First-principles data

Crystal & Symmetry & Case & Functional & Result \\
\hline
Zn-Cu compound ZnCu$_3$ & Fm$\bar{3}$m, No. 225 & - & r2SCAN & lowest optical phonon at the zone centre (negative if imaginary) 163.5 cm⁻¹ \\
K$_6$OTe$_2$ & Fm$\bar{3}$m, No. 225 & - & r2SCAN & lowest optical phonon at the zone centre (negative if imaginary) 39.24 cm⁻¹; mean electronic relative permittivity 3.785; long-wavelength refractive index (mean over directions) 1.946; birefringence (extraordinary less ordinary index) 0.000 \\
Pd3In2S2 & R-3m & - & PET-OMAD-S (machine-learned potential) & lowest optical phonon at the zone centre (negative if imaginary) 50.95 cm⁻¹ \\
Zr-Pt-Zn compound Zr$_6$PtZn & Pm$\bar{3}$, No. 200 & - & MACE-MPA-0 (machine-learned potential) & lowest optical phonon at the zone centre (negative if imaginary) 58.14 cm⁻¹ \\
YTiZr & P3m1 & - & r2SCAN & lowest optical phonon at the zone centre (negative if imaginary) 52.93 cm⁻¹ \\
barium carbide (BaC$_2$) & C2/c, No. 15 & - & r2SCAN & lowest optical phonon at the zone centre (negative if imaginary) 51.04 cm⁻¹ \\
SrPdNi & Imma & - & SevenNet-0 (machine-learned potential) & lowest optical phonon at the zone centre (negative if imaginary) 47.12 cm⁻¹ \\
Al$_2$CS & I$\bar{4}$2d, No. 122 & - & PET-OMat-S+D3(BJ) (machine-learned potential) & lowest optical phonon at the zone centre (negative if imaginary) 183.7 cm⁻¹ \\
hcp cadmium & P6$_3$/mmc, No. 194 & at a pressure of 3 GPa & r2SCAN & lowest optical phonon at the zone centre (negative if imaginary) 46.96 cm⁻¹ \\
Cd$_3$Be$_2$SSe$_4$ & Imm2, No. 44 & - & PET-MAD-S 1.6+D3(BJ) (machine-learned potential) & lowest optical phonon at the zone centre (negative if imaginary) 41.13 cm⁻¹ \\
V-Re compound VRe$_2$ & I4/mmm, No. 139 & - & HSE06 & lowest optical phonon at the zone centre (negative if imaginary) 155.2 cm⁻¹ \\
calcium zinc silicide CaZnSi$_3$ & I4mm, No. 107 & - & HSE06 & lowest optical phonon at the zone centre (negative if imaginary) 92.35 cm⁻¹ \\
Al$_{4}$BiAsSb$_{2}$ & R3m & - & PET-OMAD-S (machine-learned potential) & lowest optical phonon at the zone centre (negative if imaginary) 34.69 cm⁻¹ \\
molybdenum vanadium selenide MoVSe$_4$ & P$\bar{6}$m2, No. 187 & - & r2SCAN+D3(BJ) & lowest optical phonon at the zone centre (negative if imaginary) 25.20 cm⁻¹ \\
Lu$_2$NBi & P4/nmm, No. 129 & - & r2SCAN & lowest optical phonon at the zone centre (negative if imaginary) 48.08 cm⁻¹ \\
Sr-Ca-Au-Ga compound SrCaAu$_2$Ga$_2$ & P$\bar{3}$m1, No. 164 & -0.75% axial strain in the [1$\bar{1}$00] direction & r2SCAN & lowest optical phonon at the zone centre (negative if imaginary) 58.87 cm⁻¹ \\